Simulation summary

Compound, Space group, Method, Remark, Result
CrTiF8 (chromium titanium fluoride), C2/c, r2SCAN+U+rVV10, the magnetic order is undecided, magnetic moment 2.0 μB/formula unit
BeB2C2, P-3m1, r²SCAN, -, magnetic moment 0.00 μB per formula unit
MgCr3(SO4)6, R3, r²SCAN, -, total magnetic moment 8.00 μB per formula unit
NdGaSb2, C2221, r2SCAN+rVV10, 4f moments left out, total magnetic moment per formula unit 0.00 μB